1. CaBi₂S₂O₂ (Cm): r²SCAN+D4 mean electron effective mass 0.58 m_e
2. C16H16N6O12 (P-1): r²SCAN+rVV10 mean electron effective mass 3.70 m_e